DFT results

At the HSE06 with spin–orbit coupling level, holes in C6H3CsN2O6 in P-1 (remark: The holes are so heavy that they may hop rather than move in bands, which the calculation assumes) shows a Seebeck coefficient (1e+18 cm⁻³ doping, 300 K) of 682 μV K⁻¹, a Seebeck coefficient (1e+19 cm⁻³ doping, 300 K) of 483 μV K⁻¹, a Seebeck coefficient (1e+20 cm⁻³ doping, 300 K) of 286 μV K⁻¹ and a Seebeck coefficient (1e+21 cm⁻³ doping, 300 K) of 95 μV K⁻¹. According to r2SCAN with spin–orbit coupling, holes in tetragonal PdCoP in P4/nmm (remark: The undoped crystal's own electrons and holes change the coefficient by 10 μV/K or more up to 10²¹ per cm³ at 300 K, up to 10²¹ at 600 K and up to 10²¹ at 900 K, and the second set's often at heavier doping and lower temperature too. Those values, of which some even have their sign reversed, hang on the overlap, and on giving electrons and holes the same relaxation time. r2SCAN can close a real gap. HSE06 gives these bands no gap) has a Seebeck coefficient (1e+18 cm⁻³ doping, 300 K) of -29 μV K⁻¹, a Seebeck coefficient (1e+19 cm⁻³ doping, 300 K) of -29 μV K⁻¹, a Seebeck coefficient (1e+20 cm⁻³ doping, 300 K) of -29 μV K⁻¹ and a Seebeck coefficient (1e+21 cm⁻³ doping, 300 K) of -12 μV K⁻¹. At the HSE06 with spin–orbit coupling level, electrons in monoclinic Zn₃(AsO₄)₂ (trizinc diarsenate) in P2₁/c shows a Seebeck coefficient (1e+18 cm⁻³ doping, 300 K) of -364 μV K⁻¹, a Seebeck coefficient (1e+19 cm⁻³ doping, 300 K) of -177 μV K⁻¹ and a Seebeck coefficient (1e+20 cm⁻³ doping, 300 K) of -51 μV K⁻¹.